Simulation summary

| crystal | symmetry | theory | remark | result |
|---|---|---|---|---|
| NbSi6W2 | I4/mmm | PET-OMat-S (machine-learned potential) | - | C44 163.8 GPa; Poisson's ratio ν_H in the Hill approximation 0.202; polycrystalline P-wave velocity 6.880 km/s; polycrystalline shear wave velocity 4.206 km/s; Θ_D (elastic) 573.2 K |
| Cl4InK | I4_1/a | PET-MAD-S 1.6 (machine-learned potential) | - | C44 6.54 GPa; maximum phonon frequency at Γ (simulation cell) 316.6 1/cm; Poisson's ratio ν_H in the Hill approximation 0.306; polycrystalline P-wave velocity 2.940 km/s; polycrystalline shear wave velocity 1.553 km/s; Θ_D (elastic) 166.0 K |
| Ag2GeTe4Zn | I-42m | MACE-MPA-0 (machine-learned potential) | - | C44 14.46 GPa; Poisson's ratio ν_H in the Hill approximation 0.366; polycrystalline P-wave velocity 2.986 km/s; polycrystalline shear wave velocity 1.373 km/s; Θ_D (elastic) 145.4 K |
| Ga2Al3As4Bi | R3m | PBEsol | - | C44 29.13 GPa; Poisson's ratio ν_H in the Hill approximation 0.275; polycrystalline P-wave velocity 4.625 km/s; polycrystalline shear wave velocity 2.577 km/s; Θ_D (elastic) 294.3 K |
| GeSSe | P-4m2 | vdW-DF-cx | doubtful: the cell is unstable against strain in DFT | C44 13.82 GPa; Poisson's ratio ν_H in the Hill approximation 0.310 |
| Cs2YScSe4 | P-3m1 | SevenNet-l3i5 (machine-learned potential) | - | C44 16.39 GPa; Poisson's ratio ν_H in the Hill approximation 0.278; polycrystalline P-wave velocity 3.483 km/s; polycrystalline shear wave velocity 1.933 km/s; Θ_D (elastic) 202.9 K |
| Au3Mo | I4/mmm | SevenNet-0 (machine-learned potential) | - | C44 20.31 GPa; Poisson's ratio ν_H in the Hill approximation 0.461; polycrystalline P-wave velocity 3.363 km/s; polycrystalline shear wave velocity 0.903 km/s; Θ_D (elastic) 118.5 K |
| Y3GeTe2 | P-3m1 | PET-OMAD-S (machine-learned potential) | - | C44 53.90 GPa; Poisson's ratio ν_H in the Hill approximation 0.271; polycrystalline P-wave velocity 4.258 km/s; polycrystalline shear wave velocity 2.388 km/s; Θ_D (elastic) 263.7 K |
| LaTi2Zn4 | I4/mmm | PET-OMat-S (machine-learned potential) | - | C44 36.81 GPa; Poisson's ratio ν_H in the Hill approximation 0.268; polycrystalline P-wave velocity 4.447 km/s; polycrystalline shear wave velocity 2.502 km/s; Θ_D (elastic) 314.4 K |
| MnRh5Au2 | I4/mmm | MACE-MPA-0 (machine-learned potential) | not the ground state | C44 86.63 GPa; Poisson's ratio ν_H in the Hill approximation 0.324; polycrystalline P-wave velocity 4.610 km/s; polycrystalline shear wave velocity 2.354 km/s; Θ_D (elastic) 318.6 K |
| AgAl6Sn | P4/mmm | PET-MAD-S 1.6 (machine-learned potential) | - | C44 22.16 GPa; Poisson's ratio ν_H in the Hill approximation 0.373; polycrystalline P-wave velocity 4.914 km/s; polycrystalline shear wave velocity 2.210 km/s; Θ_D (elastic) 287.0 K |
| In2Rh2Sn | P-3m1 | PET-MAD-S 1.6 (machine-learned potential) | - | C44 49.53 GPa; Poisson's ratio ν_H in the Hill approximation 0.323; polycrystalline P-wave velocity 4.385 km/s; polycrystalline shear wave velocity 2.243 km/s; Θ_D (elastic) 279.5 K |